Simulation summary

* strontium tellurate (space group Pbcn, #60), Y_Sr, at the defect's most favorable μ limit: r²SCAN with HSE06 band edges energy of formation for net charge +1 with the electron chemical potential at the VBM -2.04 eV, energy of formation for net charge -1 with the electron chemical potential at the VBM 5.13 eV
* Li2GeF6 (space group P42/mnm), interstitial F, in the growth that favours it most: r²SCAN with HSE06 band edges energy of formation for net charge +1 with the electron chemical potential at the VBM 1.40 eV, energy of formation for net charge 0 with the electron chemical potential at the VBM 2.74 eV, energy of formation for net charge -1 with the electron chemical potential at the VBM 6.12 eV
* half-Heusler TiCoSb (space group F-43m), interstitial H, in the growth that favours it most: r²SCAN with HSE06 band edges energy of formation for net charge +1 with the electron chemical potential at the VBM 0.61 eV, energy of formation for net charge 0 with the electron chemical potential at the VBM 1.99 eV, energy of formation for net charge -1 with the electron chemical potential at the VBM 3.38 eV
* Dy2OS2 (space group P21/c, #14), V_S, crystallographic site 4e at (0.42, 0.22, 0.47), synthesis conditions most favoring the defect: r²SCAN with HSE06 band edges (remark: further charges may be stable) energy of formation for net charge +2 with the electron chemical potential at the VBM -2.78 eV, energy of formation for net charge +1 with the electron chemical potential at the VBM -0.66 eV, energy of formation for net charge 0 with the electron chemical potential at the VBM 2.09 eV